Computed values

| Compound | Space group | System | Theory | Result |
|---|---|---|---|---|
| Ta$_{3}$VN$_{4}$ | P$\bar{6}$m2, No. 187 | (11$\bar{2}$0) facet, 4.3 Å thick film | PBEsol+DMFT | Sommerfeld coefficient 14.024 mJ/(mol K²) |
| NbAl$_{6}$ | C2/m, No. 12 | +1.6% [001] uniaxial strain | PBEsol+DMFT | Sommerfeld coefficient 8.162 mJ/(mol K²) |
| Co$_{3}$Se$_{8}$ | R$\bar{3}$, No. 148 | - | r²SCAN | energy above hull (E$_{hull}$) 11 meV/atom; cohesive energy (E$_{coh}$) 3.39 eV per atom; density of states at the Fermi level 0.14 per eV per atom; bare linear specific-heat coefficient γ$_{b}$ 3.5 mJ/(mol K²); density 6.73 g/cm^3 |
| CrCl$_{2}$F$_{4}$ | C2/m, No. 12 | - | r2SCAN+rVV10 | energy above hull (E$_{hull}$) 52 meV/atom; cohesive energy (E$_{coh}$) 3.38 eV per atom; density of states at the Fermi level 0.47 per eV per atom; bare linear specific-heat coefficient γ$_{b}$ 7.70 mJ/(mol K²); density 3.12 g/cm^3 |